DFT results

r2SCAN+U+rVV10 gives In2W2O7 [P21/c] a unit cell volume of 328.7 Å³ and a number of formula units Z of 2. rev-vdW-DF2 predicts that CsAgC2 [P4/mmm] has a unit cell volume (4 atoms) of 122.0 Å³. PBE predicts that BaSrCrRuO6 [F-43m] has a unit cell volume (Z = 4) of 491.6 Å³. r2SCAN predicts that tetragonal Sc₃CuO [No. 127] has a unit cell volume (10 atoms) of 161.8 Å³. HSE06 predicts that monoclinic CrPS₂ [No. 12] has a unit cell volume of 146.5 Å³, a number of formula units Z of 2 and a volume per atom of 18.31 Å³. BEEF-vdW gives trigonal TiNbCo₂Cu₂ [No. 164] a unit cell volume (Z = 1) of 79.22 Å³. PBEsol gives rhombohedral Mg₂TiNbO₆ [No. 146] a unit cell volume (hexagonal axes, 30 atoms) of 317.3 Å³ and a volume per atom of 10.58 Å³. r2SCAN predicts that Ce3ThN4 [Pm-3m] has a unit cell volume (8 atoms) of 133.6 Å³. PBEsol gives HfZrZnCuSn4 [Pmm2] a unit cell volume of 157.8 Å³ and a number of atoms in the cell of 8. PBEsol predicts that tetragonal CaCoRuGe₂ [No. 119] has a unit cell volume of 167.7 Å³, a number of atoms in the cell of 10 and a volume per atom of 16.77 Å³. SevenNet-0 (machine-learned potential) gives monoclinic SnSi₂O₆ [No. 5] a unit cell volume of 270.0 Å³ and a number of formula units Z of 2. r2SCAN gives rhombohedral Li₂SiWO₆ [No. 146] a unit cell volume (hexagonal axes) of 290.2 Å³, a number of atoms in the cell of 30 and a volume per atom of 9.675 Å³.